## Zn₅Te₄Se [P3m1]
r2SCAN meta-GGA results
net magnetic moment: 0.00 μB/formula unit

## B-type yttrium oxide
r²SCAN0 results
total magnetic moment: 0.00 μB/formula unit

## Cs2P4O11 [Fmm2]
HSEsol results
magnetic moment: 0.00 μB per formula unit

## Tc₂Zr [Fd-3m]
r2SCAN meta-GGA results
magnetic moment: 0.00 μB/formula unit

## monoclinic tantalum ditelluride [C2/m]
r²SCAN+rVV10 results
net magnetic moment: 0.00 μB/formula unit

## Fe₃Ge [I4/mmm]
r2SCAN meta-GGA results
net magnetic moment per formula unit: 7.69 μB

## GaPt₂Cr [P4/mmm]
DFT-LDA results
magnetic moment: 0.00 μB per formula unit

## TcCuBr₆ [C2/m]
r²SCAN+U+rVV10 results
magnetic moment: 0.00 μB/formula unit

## CoAu5 [P4/mmm]
DFT-LDA results
remark: other calculations of this phase find no net moment
net magnetic moment: 1.73 μB/formula unit

## niobium tribromide (NbBr₃) [P6₃/mcm]
r²SCAN+rVV10 results
magnetic moment: 0.00 μB per formula unit

## Sr₃Si₂As₄ [C2/c]
r2SCAN meta-GGA results
magnetic moment: 0.00 μB per formula unit

## Ga₅Si₂As₅Te₄ [C222]
r²SCAN+rVV10 results
net moment: 0.00 μB per formula unit